{"formula": "Ba2ZnSb2", "sg": "Ibam", "case": "Sb migration by the interstitial mechanism, path: the easiest", "xc": "r²SCAN+rVV10 on a learned potential's paths", "diffusion energy barrier [eV]": 0.50}
{"formula": "As1 Ga1", "case": "interstitial phosphorus (P(i)) diffusion, zinc-blende, 1+ charge state", "xc": "r²SCAN", "3D migration barrier [eV]": 0.65}
{"formula": "Hf1 O2", "sg": "Pca2_1, #29", "case": "interstitial hydrogen (H(i)) diffusion, polar orthorhombic, 1- charge state", "xc": "r²SCAN", "migration energy (E_m) parallel to [1 0 0] [eV]": 0.77, "upper bound to the energy barrier for 2D migration in the (0 1 0) plane [eV]": 1.84, "3D migration energy E_m (upper bound) [eV]": 1.97}
{"formula": "InP", "sg": "F-43m", "case": "B migration by the interstitial mechanism, zinc-blende, charge +3", "xc": "HSE", "remark": "The lowest form's or the saddle's largest moves, in the smaller cell and then in HSE06, add up to over 0.8 Å, so HSE06's value is less sure", "3D migration barrier [eV]": 1.34}